Calculations on BAl4As4Sb [Imm2] with r2SCAN yield a unit-cell volume of 443.5 Å³ and a number of atoms in the cell of 20.
With r2SCAN, we obtain for Th₄Al₆La₃LiSi₆O₁₀ [R3m] a unit cell volume (hexagonal axes) of 1602 Å³, a number of formula units Z of 3 and a volume per atom of 17.80 Å³.
With PBEsol, we obtain for AlBe₃CuO₅ [R3m] a volume of the conventional unit cell (hexagonal axes) of 240.0 Å³ and a number of atoms in the cell of 30.
With GFN1-xTB (tight binding), we obtain for Ga₂Al₂PAs₃ [R3m] a unit cell volume (hexagonal axes, 24 atoms) of 541.1 Å³.